Calculated properties

Within DFT (r2SCAN), Sc6RhSb2 in #189 is found to have a shear elastic modulus of 44.4 GPa, a Young's modulus of 113 GPa, a Poisson ratio (ν) of 0.27, a volumetric mass density of 5.09 g/cm³, a bulk modulus of 80.6 GPa and a universal anisotropy index (5G_V/G_R + K_V/K_R − 6) of 0.15.
LaCrWO6 in #163 was studied in r²SCAN+U, where its Cr atomic magnetic moment μ(Cr) equals 2.43 μ_B and its W atomic magnetic moment μ(W) equals 0.03 μ_B.
TiZrSnS6 in #146 was studied in rev-vdW-DF2, where its V/N equals 21.7 Å³/atom.
Within r²SCAN+rVV10, Pd2InO4 in I41/a is found to have a volumetric mass density of 8.28 g/cm³, a signed distance to the hull of all other phases (positive above) of 17 meV atom⁻¹, a cohesive energy of 4.33 eV/atom and a DOS at E_F of 0.18 per eV per atom.
Pd6Cu2B in #225 ((001) in-plane biaxial strain of +2%) was studied in DFT (r2SCAN), where its volumetric mass density equals 10.24 g/cm³, its avg. NN distance r_NN equals 2.202 Å, its shortest center-to-vertex distance in the Cu coordination polyhedron equals 2.791 Å, its longest Cu bond length in the first coordination shell equals 2.861 Å and its out-of-plane strain ε_⊥ for the (001) orientation equals -2.969 %.
NiGeRuO5 in P-1 was studied in r²SCAN+U, where its largest local moment equals 1.66 μ_B and its magnetisation μ_0M equals 0.29 T.
Electrons in Ba2Sr(AsO4)2 in R-3m was studied in r²SCAN + SOC, where its S (900 K, doping 1e+18 cm⁻³) equals -530 uV/K, its S (900 K, doping 1e+19 cm⁻³) equals -334 uV/K and its S (900 K, doping 1e+20 cm⁻³) equals -152 uV/K.
CdZnIn4O8 in R3m was studied in DFT (r2SCAN), where its lowest zone-center optical phonon frequency (negative if imaginary) equals 80.81 1/cm, its average lattice thermal conductivity at 300 K equals 8.368 W/m-K, its lattice contribution to the thermal conductivity normal to the c axis at 300 K equals 9.016 W/m-K, its lattice thermal conductivity in the c direction at 300 K equals 7.071 W/m-K and its average κ_L at 300 K (isotopically pure) equals 8.403 W/m-K.
Within DFT (r2SCAN), Ca2Au3Si in #25 is found to have a shear elastic modulus of 29.5 GPa, a Young's modulus of 77.5 GPa, a Poisson ratio (ν) of 0.31, a volumetric mass density of 8.90 g/cm³, a bulk modulus of 59.4 GPa and a universal anisotropy index (5G_V/G_R + K_V/K_R − 6) of 0.80.
When BN (P63/mmc) is measured, the band gap is 6.4 eV (hexagonal, approximate). h-boron nitride in #194 was studied in DD-RSH-CAM, where its theoretical band gap equals 6.60 eV.
Within r²SCAN+rVV10, a (001)-oriented surface of Eu2CdAs2 in #36 (Eu-terminated, with Eu and As beneath) is found to have a work function of 2.64 eV.
Within r²SCAN+U, Ca2ZrMoO6 in #2 is found to have a Neel temperature of 50 K, a MFA critical temperature T_c of 68 K, a paramagnetic Curie–Weiss temperature of -75 K, a magnon energy bandwidth of 19 meV, a maximum spin wave speed c_max of 11 km s⁻¹ and a slowest spin-wave velocity v_sw of 6.6 km s⁻¹.
Ba4Te2SeS in P2/m was studied in DFT (r2SCAN), where its S rms displacement ⟨u²⟩^(1/2) per Cartesian component at 0 K equals 6.0 pm, its S rms displacement ⟨u²⟩^(1/2) per Cartesian component at 300 K equals 11.6 pm, its Se rms displacement ⟨u²⟩^(1/2) per Cartesian component at 0 K equals 4.7 pm, its Se rms displacement ⟨u²⟩^(1/2) per Cartesian component at 300 K equals 11.0 pm, its Te rms displacement ⟨u²⟩^(1/2) per Cartesian component at 0 K equals 4.2 pm and its Te rms displacement ⟨u²⟩^(1/2) per Cartesian component at 300 K equals 11.0 pm.
The point defect V_Ge in PtIn6Ge2O9 in #225 was studied in r²SCAN with HSE06 band edges (remark: further charges may be stable), where its zero-phonon line for electron capture in charge state -3 equals 1.52 eV, its Franck–Condon shift for electron capture at charge -3 equals 0.97 eV, its mean phonon energy of the q → q − 1 electron-capture transition with q = -3 equals 52 meV, its lower bound on the electron–phonon coupling strength (Huang–Rhys S) for electron capture at defect charge -3 equals 18.7 and its configuration-coordinate crossing-point barrier for electron capture by the -3 charge state equals 0.08 eV.
Within r²SCAN+U, Mg2MnSnO6 in #146 is found to have a valence band effective density of states N_v at 300 K of 1.6e+21 cm⁻³, an energy offset ΔE to the next same-spin valence band of 0.02 eV and an energy separation between the spin-up and spin-down valence-band maxima of 0.11 eV.
Within DFT (r2SCAN), FrPtTeO6 in #149 is found to have an absolute local spin moment on Pt including SOC of 0.29 μ_B and a total spin magnetization with SOC of 0.94 μB per formula unit.
MgNiP2O7 in #5 was studied in r²SCAN+U, where its rms displacement of Mg along the a axis at 298 K equals 0.103 Å, its b-axis RMS displacement of Mg at 298 K equals 0.072 Å, its rms displacement of Mg along c at 298 K equals 0.095 Å, its rms displacement of Ni along the a axis at 298 K equals 0.091 Å, its b-axis RMS displacement of Ni at 298 K equals 0.067 Å and its rms displacement of Ni along c at 298 K equals 0.079 Å.
Bi2OS2 in #36 was studied in DFT (r2SCAN), where its high-frequency edge of the phonon DOS equals 489 1/cm, its highest long-wavelength LO phonon frequency ω_LO equals 489 1/cm, its mean vibrational frequency equals 178 1/cm, its Debye temperature from the mean lattice vibrational frequency equals 342 K, its largest phonon DOS gap equals 16 1/cm and its vibrational energy at 0 K equals 33.2 meV atom⁻¹.
The point defect Ta_Al in YAG (YAG) in #230 (at (0, 0, 0), Wyckoff 16a) was studied in r²SCAN with HSE06 band edges, where its PL FWHM (300 K, hole capture, initial charge +1) equals 0.76 eV.
HfGe(BO3)2 in R-3 was studied in DFT (r2SCAN), where its per-atom electron population of the occupied Ge(4s) states equals 1.9, its barycentre of the filled part of the Ge 4s band referenced to the valence band edge E_v equals -4.91 eV, its per-atom electron population of the occupied Ge(4p) states equals 1.0, its barycentre of the filled part of the Ge 4p band referenced to the valence band edge E_v equals -4.26 eV, its per-atom electron population of the occupied Hf(5d) states equals 1.6 and its barycentre of the filled part of the Hf 5d band referenced to the valence band edge E_v equals -4.71 eV.
Within r²SCAN and HSE06, LaCuMnSe3 in P21/m is found to have a ν of the strongest IR band of 138 1/cm, an infrared intensity I_IR of the strongest IR-active phonon of 435 km/mol, a ΣI_IR of 1620 km/mol and a highest infrared-active longitudinal optical mode frequency of 213 1/cm.
Within r²SCAN+U and HSE06, Lu2V2O7 in P1 is found to have a highest infrared-active longitudinal optical mode frequency of 886 1/cm.
Within HSE06 + SOC, free carriers (electrons) in MgZr4O9 in #12 is found to have a (S²σ/τ)_max at T = 300 K of 4.3 ×10¹⁰ W/(m K² s), a (S²σ/τ)_max at T = 600 K of 6.7 ×10¹⁰ W/(m K² s) and a (S²σ/τ)_max at T = 900 K of 7.9 ×10¹⁰ W/(m K² s).
Within DFT (r2SCAN), Ti5Au4 in #129 is found to have a V/N of 16.9 Å³/atom.